First-principles data

Task: estimate the r²SCAN result for F6 In2 Sn1 Zn1 (space group R-3, No. 148).
Answer: energy above hull 113 meV/atom, cohesive energy 3.64 eV/atom, density 5.47 g/cm³ and formation energy with spin-orbit coupling -2.157 eV/atom

Q: What does r²SCAN+U give for Ce2I3Br2 (space group C2/m)?
A: The energy above hull is 14 meV/atom and the density is 5.17 g/cm³.

Q: What does r²SCAN+rVV10 give for C2H8N4O4S2 (space group P-1, No. 2)?
A: The energy above hull is 68 meV/atom, the cohesive energy is 4.17 eV/atom and the density is 1.90 g/cm³.

Q: What does r²SCAN+rVV10 give for NaPaS3 (space group R-3)?
A: The energy above hull is 18 meV/atom, the cohesive energy is 5.16 eV/atom, the density is 4.48 g/cm³ and the formation energy with spin-orbit coupling is -1.727 eV/atom.

Task: estimate the r²SCAN result for Cs2RbSiF7 (space group Cmmm).
Answer: energy above hull 5 meV/atom, cohesive energy 4.50 eV/atom and density 4.24 g/cm³

Task: estimate the r²SCAN result for Ca1 Cl2 Eu1 H2 O2 (space group P3m1, No. 156).
Answer: energy above hull 9 meV/atom, cohesive energy 4.46 eV/atom and density 3.65 g/cm³

Q: What does r²SCAN give for Ac1 B1 S3 (space group Pna2_1, No. 33)?
A: The energy above hull is 0.0 meV/atom, the cohesive energy is 5.32 eV/atom, the density is 4.84 g/cm³ and the formation energy with spin-orbit coupling is -1.596 eV/atom.

Task: estimate the r²SCAN+rVV10 result for C7H15NO4 (space group P2_1, No. 4).
Answer: energy above hull 137 meV/atom, cohesive energy 4.34 eV/atom and density 1.48 g/cm³

Task: estimate the r²SCAN+rVV10 result for PbGdAgTe3 (space group P21/m).
Answer: energy above hull 18 meV/atom, cohesive energy 3.86 eV/atom, density 7.63 g/cm³ and formation energy with spin-orbit coupling -0.813 eV/atom

Q: What does r²SCAN+rVV10 give for Ga2 I3 Tl1 (space group I4/mmm, No. 139)?
A: The energy above hull is 137 meV/atom, the cohesive energy is 2.53 eV/atom, the density is 5.38 g/cm³ and the formation energy with spin-orbit coupling is -0.367 eV/atom.

Task: estimate the r²SCAN+rVV10 result for C12H11Cl2N5O2 (space group P-1, No. 2).
Answer: energy above hull 351 meV/atom, cohesive energy 4.82 eV/atom and density 1.62 g/cm³

Task: estimate the r²SCAN+U result for Cr2 O13 V4 (space group P2_1/c, No. 14).
Answer: energy above hull 0.0 meV/atom and density 3.11 g/cm³

Task: estimate the r²SCAN+U result for Al1 Co1 F6 Fr1 (space group Imma, No. 74).
Answer: energy above hull 0.0 meV/atom, density 5.29 g/cm³ and formation energy with spin-orbit coupling -3.249 eV/atom

Task: estimate the r²SCAN+rVV10 result for ordered Mg0.5Hg0.5Te (space group P3m1, No. 156).
Answer: energy above hull 15 meV/atom, cohesive energy 2.47 eV/atom, density 5.85 g/cm³ and formation energy with spin-orbit coupling -0.584 eV/atom

Task: estimate the r²SCAN result for CsRbZrO3 (space group C2/c).
Answer: energy above hull 11 meV/atom, cohesive energy 5.26 eV/atom and density 4.61 g/cm³

Q: What does r²SCAN+U give for Fe2 O5 Rb4 (space group C2/c, No. 15)?
A: The energy above hull is 0.0 meV/atom and the density is 4.04 g/cm³.

Q: What does r²SCAN+rVV10 give for S6 Tl3 Tm2 Y1 (space group C2/m, No. 12) (remark: 4f levels left out)?
A: The energy above hull is 1 meV/atom, the density is 6.77 g/cm³ and the formation energy with spin-orbit coupling is -1.706 eV/atom.

Task: estimate the r²SCAN result for F6 In1 La1 (space group Fm-3m, No. 225).
Answer: energy above hull 93 meV/atom, cohesive energy 5.01 eV/atom and density 3.57 g/cm³

Task: estimate the r²SCAN+U result for Cr1 Cs1 Cu1 F6 (space group Imma, No. 74).
Answer: energy above hull 0.0 meV/atom and density 4.37 g/cm³

Q: What does r²SCAN give for CuHg2BS4 (space group I-4)?
A: The energy above hull is 34 meV/atom, the cohesive energy is 3.16 eV/atom, the density is 6.52 g/cm³ and the formation energy with spin-orbit coupling is -0.316 eV/atom.

Task: estimate the r²SCAN+rVV10 result for Br6 Pa1 Tl2 (space group P2_1/c, No. 14).
Answer: energy above hull 0.0 meV/atom, cohesive energy 3.68 eV/atom, density 5.94 g/cm³ and formation energy with spin-orbit coupling -1.361 eV/atom

Q: What does r²SCAN+rVV10 give for K1 Pu1 Se2 (space group R-3m, No. 166)?
A: The energy above hull is 0.0 meV/atom, the cohesive energy is 4.34 eV/atom, the density is 6.10 g/cm³ and the formation energy with spin-orbit coupling is -1.817 eV/atom.

Q: What does r²SCAN give for Ce1 Li2 Pb1 Se4 (space group P2/m, No. 10)?
A: The energy above hull is 50 meV/atom, the cohesive energy is 3.88 eV/atom, the density is 5.65 g/cm³ and the formation energy with spin-orbit coupling is -1.350 eV/atom.

Task: estimate the r²SCAN+rVV10 result for Bi3 Ce1 Na3 Se8 (space group R-3m, No. 166).
Answer: energy above hull 40 meV/atom, cohesive energy 3.50 eV/atom, density 5.80 g/cm³ and formation energy with spin-orbit coupling -0.970 eV/atom